Within HSE06, FeSi (space group Pm-3m) (+1% biaxial strain in the (001) plane) is found to have a lowest ω_opt(Γ) (< 0 if imaginary) of 312.3 1/cm.

BiSc6Se4 (space group Cmcm, orthorhombic) was studied in r2SCAN, where its volume equals 21.7 Å³ per atom.

La3CuGeS7 (space group P6_3, hexagonal) was studied in r2SCAN, where its largest linear electro-optic coefficient equals 0.77 pm/V, its maximum n³r equals 13.2 pm/V and its largest n³r divided by the dielectric constant along the field equals 0.85 pm/V.

Zr replacing Ho in HoCuS2 (space group Pnma, orthorhombic) was studied in r²SCAN with HSE06 band edges (remark: further charges may be stable; 4f levels left out), where its trap level Et − Ev (+1/0) equals 1.79 eV and its trap depth Ec − Et (+1/0) equals 0.84 eV.